First-principles data

Within WC, BaSrPb2O6 (Imm2, No. 44) is found to have a unit cell volume (20 atoms) of 314.2 Å³. Zr2MnGe2 (P4/mbm, No. 127) was studied in r²SCAN, where its unit cell volume equals 180.1 Å³ and its number of atoms in the cell equals 10. Within r2SCAN+rVV10, ScRe2O6 (P21/c, No. 14) is found to have a unit cell volume of 199.1 Å³ and a number of formula units Z of 2. Within PBEsol+SOC, CuAu-type NbIr is found to have a unit cell volume of 31.12 Å³, a number of formula units Z of 1 and a volume per atom of 15.56 Å³. Within r²SCAN, FeCo2Ni (Fm-3m, No. 225) is found to have a unit cell volume (Z = 4) of 177.4 Å³. Within PBEsol+D3(BJ), CsAgBr2 (R-3m, No. 166) is found to have a unit cell volume (hexagonal axes) of 364.0 Å³ and a number of atoms in the cell of 12. Ti4TaIr (P4/mmm) was studied in r²SCAN, where its unit cell volume equals 98.64 Å³ and its number of formula units Z equals 1. Within r²SCAN, ordered Ag2Ga0.5Al0.5 (P-1, No. 2) is found to have a unit cell volume (12 atoms) of 200.2 Å³. Within mBEEF, LuPd2Sb (Fm-3m, No. 225) is found to have a unit cell volume of 293.8 Å³ and a number of atoms in the cell of 16. Within AM05, RbSrRhF6 (P312, No. 149) is found to have a unit cell volume of 155.9 Å³ and a number of formula units Z of 1. Within PBE+D3(BJ), GaBNSb (P-6m2, No. 187) is found to have a unit cell volume (Z = 1) of 78.75 Å³. PdAuBi8 (C222) was studied in r²SCAN, where its unit cell volume equals 585.4 Å³ and its number of atoms in the cell equals 20. Within PET-OMAD-S (machine-learned potential), Rb2ScGaBr6 (R-3, No. 148) is found to have a unit cell volume (hexagonal axes, Z = 3) of 999.2 Å³. TiMoS3Se (P3m1, No. 156) was studied in PBE+D3(BJ), where its unit cell volume (Z = 1) equals 110.3 Å³. Ta2Fe2BiSb (P-4m2, No. 115) was studied in r²SCAN, where its unit cell volume equals 106.8 Å³ and its number of atoms in the cell equals 6. Within PET-MAD-S 1.6 (machine-learned potential), orthorhombic Cu3AsS4 is found to have a unit cell volume (Z = 2) of 290.2 Å³.